formula, theory, remark, result
"Pt(100) (Fm3̄m) on a SrPd₅(101̄0) (P6/mmm) substrate, fit 3", r2SCAN+rVV10, -, work of separation 3.38 J/m²; shortest distance across 2.47 Å; contact potential 0.445 eV
MgO(100) (Fm3̄m) on an AcOBr(001) (P4/nmm) substrate, r2SCAN+rVV10, -, work of separation 0.297 J/m²; shortest distance across 3.01 Å; interface dipole 0.268 eV
K₂S(110) (Fm3̄m) on a HfO₂(100) (P4₂/nmc) substrate, r2SCAN+rVV10, -, work of separation 1.33 J/m²; shortest distance across 2.59 Å; interface dipole -1.13 eV
V₃Sn(111) (Pm3̄n) on a Cs₂ZrCl₆(111) (Fm3̄m) substrate, r2SCAN+rVV10, this method failed a lab check: work of separation, work of separation 0.870 J/m²